DFT results

Compound	Theory	Incident-electron energy threshold for knock-on damage [keV]	Formation energy of the Frenkel defect [eV]	Activation barrier for pair recombination [eV]	Volume change due to lattice relaxation around the pair [Å3]
recoiling mercury atom in −2.5%-strained GaP	VASP (LDA)	660	4.99	0.235	-7.97